Computed values

Compound & Space group & System & Functional & Remark & Result \\
\hline
tetragonal Ba2NbMoO6 & I4_1/amd, No. 141 & j: 0.1, double counting: following, bands: pbesol, kelvin: 600 & PBEsol+DMFT at 600 K with J = 0.1 eV & - & smaller of the magnetic-ion shares of the valence and conduction band edge states in DMFT, taken as 0 when no gap exists or a wide band sets it 0.00 % \\
orthorhombic Nb6W5Rh & Immm, No. 71 & double counting: fixed, kelvin: 600 & PBEsol+DMFT at 600 K with a fixed double counting & - & smaller of the magnetic-ion shares of the valence and conduction band edge states in DMFT, taken as 0 when no gap exists or a wide band sets it 0.00 % \\
orthorhombic RuOs3O8 & Immm, No. 71 & double counting: following, bands: r2scan, kelvin: 600 & r2SCAN+DMFT at 600 K & - & smaller of the magnetic-ion shares of the valence and conduction band edge states in DMFT, taken as 0 when no gap exists or a wide band sets it 0.00 %; DMFT quasiparticle weight Z 0.96 \\
orthorhombic NbCrAl & Amm2, No. 38 & - & PBEsol+DMFT at 600 K with a fixed double counting & - & smaller of the magnetic-ion shares of the valence and conduction band edge states in DMFT, taken as 0 when no gap exists or a wide band sets it 0.00 %; site-averaged persistent magnetic moment μ_Cr in DMFT 0.58 Bohr magnetons \\
monoclinic GaRuO4 & P2/c, No. 13 & double counting: following, bands: pbesol, kelvin: 600 & PBEsol+DMFT at 600 K & - & smaller of the magnetic-ion shares of the valence and conduction band edge states in DMFT, taken as 0 when no gap exists or a wide band sets it 50 % \\
orthorhombic Co4GeSi & Pbam, No. 55 & double counting: fixed, bands: pbesol, kelvin: 600 & PBEsol+DMFT at 600 K with a fixed double counting & - & smaller of the magnetic-ion shares of the valence and conduction band edge states in DMFT, taken as 0 when no gap exists or a wide band sets it 0.00 % \\
rhombohedral MgMnTi2O6 & R3, No. 146 & - & PBEsol+DMFT at 600 K & - & smaller of the magnetic-ion shares of the valence and conduction band edge states in DMFT, taken as 0 when no gap exists or a wide band sets it 0.00 % \\
tetragonal Ni2Pd5Cu4Au & P4/mmm, No. 123 & double counting: fixed, bands: r2scan, kelvin: 600 & r2SCAN+DMFT at 600 K with a fixed double counting & - & smaller of the magnetic-ion shares of the valence and conduction band edge states in DMFT, taken as 0 when no gap exists or a wide band sets it 0.00 % \\
tetragonal Cs2V4O9 & I-42d, No. 122 & u: 7.8, double counting: following, bands: r2scan, kelvin: 600 & r2SCAN+DMFT at 600 K with U = 7.8 eV & - & smaller of the magnetic-ion shares of the valence and conduction band edge states in DMFT, taken as 0 when no gap exists or a wide band sets it 85 % \\
Sc2FeIr5B2 & P4/mbm & - & r2SCAN+DMFT at 600 K with a fixed double counting & - & smaller of the magnetic-ion shares of the valence and conduction band edge states in DMFT, taken as 0 when no gap exists or a wide band sets it 0.00 %; site-averaged persistent magnetic moment μ_Fe in DMFT 2.60 Bohr magnetons \\
Pd14InTe & P4/mmm & - & PBEsol+DMFT at 600 K with a fixed double counting & - & smaller of the magnetic-ion shares of the valence and conduction band edge states in DMFT, taken as 0 when no gap exists or a wide band sets it 0.00 % \\
hexagonal Co3Ni & P6_3/mmc, No. 194 & - & PBEsol+DMFT at 600 K with a fixed double counting & - & smaller of the magnetic-ion shares of the valence and conduction band edge states in DMFT, taken as 0 when no gap exists or a wide band sets it 0.00 % \\
cubic BaMoO3 & - & - & PBEsol+DMFT at 600 K & - & smaller of the magnetic-ion shares of the valence and conduction band edge states in DMFT, taken as 0 when no gap exists or a wide band sets it 0.00 % \\
CrSe2 & P-3m1 & j: 0.25, double counting: fixed, bands: pbesol, kelvin: 600 & PBEsol+DMFT at 600 K with J = 0.25 eV and a fixed double counting & - & smaller of the magnetic-ion shares of the valence and conduction band edge states in DMFT, taken as 0 when no gap exists or a wide band sets it 0.00 % \\
monoclinic Zr2FeN & P2_1/m, No. 11 & double counting: fixed, bands: pbesol, kelvin: 600 & PBEsol+DMFT at 600 K with a fixed double counting & - & smaller of the magnetic-ion shares of the valence and conduction band edge states in DMFT, taken as 0 when no gap exists or a wide band sets it 0.00 % \\
tetragonal V3FeCoPd2Zn & P4mm, No. 99 & double counting: fixed, bands: pbesol, kelvin: 600 & PBEsol+DMFT at 600 K with a fixed double counting & - & smaller of the magnetic-ion shares of the valence and conduction band edge states in DMFT, taken as 0 when no gap exists or a wide band sets it 0.00 % \\
tetragonal VCrNi2 & I-4m2, No. 119 & double counting: fixed, bands: pbesol, kelvin: 600 & PBEsol+DMFT at 600 K with a fixed double counting & - & smaller of the magnetic-ion shares of the valence and conduction band edge states in DMFT, taken as 0 when no gap exists or a wide band sets it 0.00 % \\
cubic Mn2RuGe & F-43m, No. 216 & - & r2SCAN+DMFT at 600 K with a fixed double counting & - & smaller of the magnetic-ion shares of the valence and conduction band edge states in DMFT, taken as 0 when no gap exists or a wide band sets it 0.00 % \\
MnCo & Pm-3m & - & r2SCAN+DMFT at 600 K with a fixed double counting & - & smaller of the magnetic-ion shares of the valence and conduction band edge states in DMFT, taken as 0 when no gap exists or a wide band sets it 0.00 % \\
santarosaite (CuB2O4) & - & double counting: following, bands: r2scan, kelvin: 600 & r2SCAN+DMFT at 600 K & - & smaller of the magnetic-ion shares of the valence and conduction band edge states in DMFT, taken as 0 when no gap exists or a wide band sets it 41 % \\
tetragonal Ti4Cr2InSn & P-4m2, No. 115 & double counting: fixed, bands: pbesol, kelvin: 600 & PBEsol+DMFT at 600 K with a fixed double counting & - & smaller of the magnetic-ion shares of the valence and conduction band edge states in DMFT, taken as 0 when no gap exists or a wide band sets it 0.00 % \\
Dy2Mo2O7 & Fd-3m & u: 3.4, double counting: following, bands: pbesol, kelvin: 600 & PBEsol+DMFT at 600 K with U = 3.4 eV & 4f levels left out & smaller of the magnetic-ion shares of the valence and conduction band edge states in DMFT, taken as 0 when no gap exists or a wide band sets it 0.00 % \\
LuCr2Zn4 & I4/mmm & double counting: fixed, bands: r2scan, kelvin: 600 & r2SCAN+DMFT at 600 K with a fixed double counting & - & smaller of the magnetic-ion shares of the valence and conduction band edge states in DMFT, taken as 0 when no gap exists or a wide band sets it 0.00 % \\
Ti4Mn6AlGe & R-3m & - & PBEsol+DMFT at 600 K with a fixed double counting & - & smaller of the magnetic-ion shares of the valence and conduction band edge states in DMFT, taken as 0 when no gap exists or a wide band sets it 0.00 % \\